Simulation summary

Within DFT-r2SCAN, Y$_4$Ir$_2$InGe$_4$ [C2/m] is found to have an energy above hull of 17 meV/atom, a cohesive energy of 5.35 eV/atom, a states at Fermi level of 0.51 per eV per atom, an unenhanced Sommerfeld coefficient of 13.3 mJ/(mol K²), a density of 8.45 g/cm³ and a formation energy with spin-orbit coupling of -0.927 eV/atom.
Within DFT-r2SCAN, V$_2$MnSi$_6$ [C222] is found to have an energy above hull of 22 meV/atom, a cohesive energy of 4.88 eV/atom, a states at Fermi level of 0.24 per eV per atom, an unenhanced Sommerfeld coefficient of 5.13 mJ/(mol K²) and a density of 4.96 g/cm³.